[DFT (r2SCAN)] Y5PSe4 (I4/mmm): field gradient Vzz (P) = -1.57 ×10²¹ V/m², field gradient's asymmetry (P) = 0.00
[DFT (r2SCAN)] Ba₆Fe₈S₁₅ (I4/m): field gradient Vzz (Fe) = 4.29 ×10²¹ V/m², field gradient's asymmetry (Fe) = 0.79
[r2SCAN+rVV10] Ti3CTe3 (P21/m): field gradient Vzz (C) = -0.74 ×10²¹ V/m², field gradient's asymmetry (C) = 0.30
[r2SCAN+rVV10] CsRbKI₃ (P2₁/m): field gradient Vzz (Cs) = 0.183 ×10²¹ V/m², field gradient's asymmetry (Cs) = 0.35, quadrupole coupling size (Cs) = 0.015 MHz, highest NQR line (Cs) = 0.003 MHz, field gradient Vzz (Rb) = -1.71 ×10²¹ V/m², field gradient's asymmetry (Rb) = 0.25
[DFT (r2SCAN)] YRuPtGe₂ (I4̄m2): field gradient Vzz (Y) = -3.31 ×10²¹ V/m², field gradient's asymmetry (Y) = 0.00, field gradient Vzz (Ru) = -3.90 ×10²¹ V/m², field gradient's asymmetry (Ru) = 0.00, quadrupole coupling size (Ru) = 43.4 MHz, highest NQR line (Ru) = 13.0 MHz
[r2SCAN+U] Pb2Cu(BO3)2 (P21/c): field gradient Vzz (B) = 2.63 ×10²¹ V/m², field gradient's asymmetry (B) = 0.10, quadrupole coupling size (B) = 2.59 MHz, highest NQR line (B) = 1.30 MHz
[r2SCAN+rVV10] Ba₃Au₂Sb₂ (C2/m): field gradient Vzz (Sb) = 35.3 ×10²¹ V/m², field gradient's asymmetry (Sb) = 0.56, quadrupole coupling size (Sb) = 463 MHz, highest NQR line (Sb) = 132 MHz
[DFT (r2SCAN)] Mg₂PtIn (P4/mmm): field gradient Vzz (Mg) = 0.43 ×10²¹ V/m², field gradient's asymmetry (Mg) = 0.00, quadrupole coupling size (Mg) = 2.07 MHz, highest NQR line (Mg) = 0.621 MHz